Computed values

1. LaMnN4Sr [No. 11]: r2SCAN shifted to the HSE06 gap computed onset above band gap 0.12 eV, onset of direct absorption at 10 per μm 2.47 eV, direct absorption at 589 nm 0.00 per μm, efficiency of an ideal solar cell 0.5 μm thick by direct absorption 17.3 %
2. O2TeY2 [No. 194]: r2SCAN shifted to the HSE06 gap computed onset above band gap 0.81 eV, onset of direct absorption at 10 per μm 3.53 eV, direct absorption at 589 nm 0.58 per μm, efficiency of an ideal solar cell 0.5 μm thick by direct absorption 12.5 %
3. BaS3U [No. 74]: r2SCAN+rVV10 shifted to the HSE06 gap computed onset above band gap 0.23 eV, onset of direct absorption at 10 per μm 2.51 eV, direct absorption at 589 nm 0.00 per μm, efficiency of an ideal solar cell 0.5 μm thick by direct absorption 14.6 %
4. 6H-perovskite Ba3LaO9Ru2: r2SCAN shifted to the HSE06 gap computed onset above band gap 0.28 eV, onset of direct absorption at 10 per μm 1.97 eV, direct absorption at 589 nm 7.6 per μm, efficiency of an ideal solar cell 0.5 μm thick by direct absorption 20.0 %
5. Ag3Sc3ZrS8 [R-3m]: r2SCAN shifted to the HSE06 gap computed onset above band gap 0.35 eV, onset of direct absorption at 10 per μm 2.89 eV, direct absorption at 589 nm 0.00 per μm, efficiency of an ideal solar cell 0.5 μm thick by direct absorption 11.0 %
6. Pb2S6SbTl3 [No. 12]: r2SCAN shifted to the HSE06 gap with spin–orbit coupling computed onset above band gap 0.33 eV, onset of direct absorption at 10 per μm 1.32 eV, direct absorption at 589 nm 10 per μm, efficiency of an ideal solar cell 0.5 μm thick by direct absorption 13.2 %
7. ordered Mg0.2Cd0.8O [No. 139]: r2SCAN shifted to the HSE06 gap computed onset above band gap 1.13 eV, onset of direct absorption at 10 per μm 3.20 eV, direct absorption at 589 nm 0.00 per μm, efficiency of an ideal solar cell 0.5 μm thick by direct absorption 6.5 %
8. Te17Se12 [P1]: r2SCAN+rVV10 shifted to the HSE06 gap computed onset above band gap 0.07 eV, onset of direct absorption at 10 per μm 1.30 eV, direct absorption at 589 nm 34 per μm, efficiency of an ideal solar cell 0.5 μm thick by direct absorption 29.3 %
9. Li2DySbS4 [P2/m]: r2SCAN shifted to the HSE06 gap (remark: 4f levels left out) computed onset above band gap 0.49 eV, onset of direct absorption at 10 per μm 3.15 eV, direct absorption at 589 nm 0.00 per μm, efficiency of an ideal solar cell 0.5 μm thick by direct absorption 9.5 %
10. P2Se [No. 11]: r2SCAN+rVV10 shifted to the HSE06 gap computed onset above band gap 0.28 eV, onset of direct absorption at 10 per μm 1.00 eV, direct absorption at 589 nm 30 per μm, efficiency of an ideal solar cell 0.5 μm thick by direct absorption 17.3 %
11. Ba2FeO4 [No. 14]: r2SCAN+U shifted to the HSE06 gap computed onset above band gap 0.00 eV, onset of direct absorption at 10 per μm 2.53 eV, direct absorption at 589 nm 0.00 per μm, efficiency of an ideal solar cell 0.5 μm thick by direct absorption 10.3 %
12. AgCrF8Li2 [No. 65]: r2SCAN+U shifted to the HSE06 gap computed onset above band gap 0.62 eV, onset of direct absorption at 10 per μm 3.16 eV, direct absorption at 589 nm 0.00 per μm, efficiency of an ideal solar cell 0.5 μm thick by direct absorption 5.8 %
13. AgNpO4 [No. 14]: r2SCAN shifted to the HSE06 gap with spin–orbit coupling computed onset above band gap 0.11 eV, onset of direct absorption at 10 per μm 1.92 eV, direct absorption at 589 nm 30 per μm, efficiency of an ideal solar cell 0.5 μm thick by direct absorption 23.0 %
14. HInSe2 [No. 7]: r2SCAN+rVV10 shifted to the HSE06 gap computed onset above band gap 0.86 eV, onset of direct absorption at 10 per μm 3.34 eV, direct absorption at 589 nm 0.71 per μm, efficiency of an ideal solar cell 0.5 μm thick by direct absorption 15.7 %
15. C5H6Br2S5 [No. 2]: r2SCAN+rVV10 shifted to the HSE06 gap computed onset above band gap 0.39 eV, onset of direct absorption at 10 per μm 2.75 eV, direct absorption at 589 nm 0.00 per μm, efficiency of an ideal solar cell 0.5 μm thick by direct absorption 9.5 %
16. CaCdHP [No. 186]: r2SCAN shifted to the HSE06 gap computed onset above band gap 0.69 eV, onset of direct absorption at 10 per μm 3.20 eV, direct absorption at 589 nm 0.00 per μm, efficiency of an ideal solar cell 0.5 μm thick by direct absorption 9.1 %
17. Mg3NpN4 [I4/mmm]: r2SCAN shifted to the HSE06 gap computed onset above band gap 0.63 eV, onset of direct absorption at 10 per μm 3.22 eV, direct absorption at 589 nm 0.00 per μm, efficiency of an ideal solar cell 0.5 μm thick by direct absorption 4.2 %
18. I2LiO4Sb3 [No. 38]: r2SCAN shifted to the HSE06 gap with spin–orbit coupling computed onset above band gap 0.51 eV, onset of direct absorption at 10 per μm 2.90 eV, direct absorption at 589 nm 0.00 per μm, efficiency of an ideal solar cell 0.5 μm thick by direct absorption 10.7 %
19. Rb2Se4Si [No. 12]: r2SCAN+rVV10 shifted to the HSE06 gap computed onset above band gap 0.45 eV, onset of direct absorption at 10 per μm 3.29 eV, direct absorption at 589 nm 0.00 per μm, efficiency of an ideal solar cell 0.5 μm thick by direct absorption 4.4 %
20. Al4HgMnSe8 [No. 81]: r2SCAN+rVV10 shifted to the HSE06 gap computed onset above band gap 0.14 eV, onset of direct absorption at 10 per μm 3.47 eV, direct absorption at 589 nm 0.00 per μm, efficiency of an ideal solar cell 0.5 μm thick by direct absorption 6.9 %
21. As2Cs3KRb2 [No. 156]: r2SCAN+rVV10 shifted to the HSE06 gap computed onset above band gap 0.36 eV, onset of direct absorption at 10 per μm 1.51 eV, direct absorption at 589 nm 23 per μm, efficiency of an ideal solar cell 0.5 μm thick by direct absorption 10.4 %
22. Eu2PbSnTe4 [No. 123]: r2SCAN+rVV10 shifted to the HSE06 gap computed onset above band gap 0.20 eV, onset of direct absorption at 10 per μm 1.24 eV, direct absorption at 589 nm 21 per μm, efficiency of an ideal solar cell 0.5 μm thick by direct absorption 25.0 %
23. As2GaLiNa2 [No. 64]: r2SCAN shifted to the HSE06 gap computed onset above band gap 0.12 eV, onset of direct absorption at 10 per μm 2.37 eV, direct absorption at 589 nm 4.9 per μm, efficiency of an ideal solar cell 0.5 μm thick by direct absorption 27.4 %
24. Li2MoO6Pa [No. 2]: r2SCAN shifted to the HSE06 gap computed onset above band gap 0.03 eV, onset of direct absorption at 10 per μm 1.73 eV, direct absorption at 589 nm 13 per μm, efficiency of an ideal solar cell 0.5 μm thick by direct absorption 26.1 %
25. HgZnTe2 [R3m]: r2SCAN+rVV10 shifted to the HSE06 gap computed onset above band gap 0.05 eV, onset of direct absorption at 10 per μm 2.23 eV, direct absorption at 589 nm 8.4 per μm, efficiency of an ideal solar cell 0.5 μm thick by direct absorption 25.9 %
26. BiCl2SeTl [No. 63]: r2SCAN+rVV10 shifted to the HSE06 gap computed onset above band gap 0.11 eV, onset of direct absorption at 10 per μm 1.39 eV, efficiency of an ideal solar cell 0.5 μm thick by direct absorption 29.2 %
27. C8H7Cl2N3S [P-1]: r2SCAN+rVV10 shifted to the HSE06 gap computed onset above band gap 0.35 eV, onset of direct absorption at 10 per μm 3.38 eV, direct absorption at 589 nm 0.00 per μm, efficiency of an ideal solar cell 0.5 μm thick by direct absorption 2.7 %
28. Na2NiCl5 [P21/m]: r2SCAN+U+rVV10 shifted to the HSE06 gap computed onset above band gap 0.05 eV, onset of direct absorption at 10 per μm 1.73 eV, direct absorption at 589 nm 15 per μm, efficiency of an ideal solar cell 0.5 μm thick by direct absorption 29.4 %
29. GaSeSi [No. 166]: r2SCAN+rVV10 shifted to the HSE06 gap computed onset above band gap 0.20 eV, onset of direct absorption at 10 per μm 3.20 eV, direct absorption at 589 nm 1.5 per μm, efficiency of an ideal solar cell 0.5 μm thick by direct absorption 23.0 %
30. hexagonal GeSb4Te7 [No. 164]: r2SCAN+rVV10 shifted to the HSE06 gap computed onset above band gap 0.10 eV, onset of direct absorption at 10 per μm 1.00 eV, direct absorption at 589 nm 120 per μm, efficiency of an ideal solar cell 0.5 μm thick by direct absorption 14.3 %
31. AsCdK [No. 129]: r2SCAN+rVV10 shifted to the HSE06 gap computed onset above band gap 0.07 eV, onset of direct absorption at 10 per μm 2.24 eV, direct absorption at 589 nm 9.1 per μm, efficiency of an ideal solar cell 0.5 μm thick by direct absorption 26.9 %
32. FrHTe [Amm2]: r2SCAN+rVV10 shifted to the HSE06 gap computed onset above band gap 1.76 eV, onset of direct absorption at 10 per μm 3.12 eV, direct absorption at 589 nm 0.51 per μm, efficiency of an ideal solar cell 0.5 μm thick by direct absorption 6.6 %